{"compound": "amorphous HfAl2O5", "system": "Ga on Al's site", "method": "HSE", "remark": "this method failed its lab check; a learned potential made the glass", "σ of ε(0/-1) − E_VBM over sites [eV]": 0.29, "σ of ε(-1/-2) − E_VBM over sites [eV]": 0.54, "σ of ε(0/-2) − E_VBM over sites [eV]": 0.26}
{"compound": "amorphous TiO2", "system": "As on Ti's site", "method": "HSE", "remark": "this method failed its lab check; a learned potential made the glass", "σ of ε(+1/0) − E_VBM over sites [eV]": 0.13, "σ of ε(0/-1) − E_VBM over sites [eV]": 0.44, "σ of ε(+1/-1) − E_VBM over sites [eV]": 0.18}